First-principles data

Within r2SCAN+rVV10 with HSE06 band edges, a H$_{i}$ center in O1-nickel(IV) oxide (remark: further charges may be stable) is found to have an emission FWHM at 300 K for hole capture in charge state 0 of 0.38 eV. Within r2SCAN+rVV10 with HSE06 band edges, a F$_{Te}$ center in Mg$_{2}$SeTe in I$\bar{4}$2d is found to have an emission FWHM at 300 K for hole capture in charge state 0 of 0.59 eV. A N$_{O}$ center in Bi$_{3}$O$_{6}$Sc in R$\bar{3}$ (18f site at (0.02, 0.17, 0.88)) was studied in r2SCAN with HSE06 band edges (remark: further charges may be stable), where its spectral width of the emission at T = 300 K (e⁻ capture, initial q = 0) equals 0.56 eV. A V$_{N}$ center in AlGaN$_{2}$ in Pmc2$_{1}$ (2b position, fractional coordinates 0.5, 0.34, 0.87) was studied in r2SCAN with HSE06 band edges (remark: further charges may be stable), where its spectral width of the emission at T = 300 K (e⁻ capture, initial q = +2) equals 0.60 eV. A Cr$_{Mg}$ center in Hg$_{2}$MgS$_{3}$ in Imm2 was studied in r2SCAN+rVV10 with HSE06 band edges, where its spectral width of the emission at T = 300 K (e⁻ capture, initial q = +2) equals 0.40 eV. A Cl$_{O}$ center in Cs$_{3}$IO$_{5}$ in Cmcm (8g site at (0.19, 0.75, 0.25)) was studied in r2SCAN with HSE06 band edges, where its emission FWHM at 300 K for hole capture in charge state -1 equals 0.59 eV. A Hf$_{Y}$ center in cubic F$_{10}$KY$_{3}$ was studied in r2SCAN with HSE06 band edges, where its emission FWHM at 300 K for hole capture in charge state 0 equals 0.78 eV. P on the C site (P_C) in Ho2Si4CN6 in P21/c, No. 14 was studied in r2SCAN with HSE06 band edges (remark: further charges may be stable), where its emission FWHM at 300 K for hole capture in charge state 0 equals 0.52 eV. Within r2SCAN with HSE06 band edges, a B$_{C}$ center in 10H-carborundum in P3m1 (site at 0 0 0.48, multiplicity 1, Wyckoff letter a) is found to have a spectral width of the emission at T = 300 K (e⁻ capture, initial q = 0) of 0.44 eV. Within r2SCAN with HSE06 band edges, a V$_{Ba}$ center in BaMgO$_{2}$ in Cmcm (remark: further charges may be stable) is found to have a spectral width of the emission at T = 300 K (e⁻ capture, initial q = -1) of 0.57 eV. Within DD-RSH-CAM, Li on Zn's site in ZnInGaO4 in R3m is found to have a spectral width of the emission at T = 300 K (e⁻ capture, initial q = 0) of 0.74 eV. Within hybrid DFT (HSE06), a H$_{i}$ center in rhombohedral barium metatitanate in R3m (remark: further charges may be stable) is found to have an emission FWHM at 300 K for hole capture in charge state 0 of 0.61 eV. O vacancy in Al3O3N in R-3m was studied in r2SCAN with HSE06 band edges, where its spectral width of the emission at T = 300 K (e⁻ capture, initial q = +1) equals 0.75 eV. A Li$_{Mg}$ center in HgMg$_{3}$Te$_{4}$ in P$\bar{4}$3m was studied in r2SCAN+rVV10 with HSE06 band edges, where its spectral width of the emission at T = 300 K (e⁻ capture, initial q = 0) equals 0.38 eV. A V$_{B}$ center in B$_{5}$O$_{12}$Tm$_{3}$ in Pmna (8i site at (0.2, 0.47, 0.15)) was studied in r2SCAN with HSE06 band edges, where its spectral width of the emission at T = 300 K (e⁻ capture, initial q = -2) equals 0.69 eV. Within r2SCAN with HSE06 band edges, O vacancy in Sr2ScSbO6 in P21/c (site 4e at 0.31 0.23 0.03) (remark: further charges may be stable) is found to have a spectral width of the emission at T = 300 K (e⁻ capture, initial q = +1) of 0.72 eV. A S$_{Cl}$ center in scandium oxide chloride (ScOCl) in Pmmn was studied in r2SCAN+rVV10 with HSE06 band edges, where its spectral width of the emission at T = 300 K (e⁻ capture, initial q = 0) equals 0.58 eV. Co on In's site in In3AlO6 in R-3 was studied in r2SCAN with HSE06 band edges (remark: further charges may be stable), where its emission FWHM at 300 K for hole capture in charge state -1 equals 0.57 eV. N on O's site in Zn2SiO4-III in Pnma (site 4c at 0.06 0.25 0.24) was studied in r2SCAN with HSE06 band edges, where its emission FWHM at 300 K for hole capture in charge state -1 equals 0.66 eV. A v$_{V}$ center in half-Heusler RuSbV was studied in r2SCAN with HSE06 band edges, where its emission FWHM at 300 K for hole capture in charge state -3 equals 0.21 eV. Within r2SCAN with HSE06 band edges, K on Ba's site in BaAl2O(BO3)2 in R32 (remark: further charges may be stable) is found to have a spectral width of the emission at T = 300 K (e⁻ capture, initial q = 0) of 0.81 eV. A Fe$_{Cu}$ center in BaCuTe$_{3}$Y in Cmcm was studied in r2SCAN+rVV10 with HSE06 band edges, where its emission FWHM at 300 K for hole capture in charge state 0 equals 0.27 eV. A F$_{O}$ center in potassium monouranate (K$_{2}$UO$_{4}$) in I4/mmm (crystallographic site 4e, x/a = 0, y/b = 0, z/c = 0.15) was studied in r2SCAN with HSE06 band edges, where its emission FWHM at 300 K for hole capture in charge state 0 equals 0.69 eV. A V$_{In}$ center in chalcopyrite AlAs$_{2}$In was studied in r2SCAN+rVV10 with HSE06 band edges (remark: further charges may be stable), where its spectral width of the emission at T = 300 K (e⁻ capture, initial q = -1) equals 0.23 eV.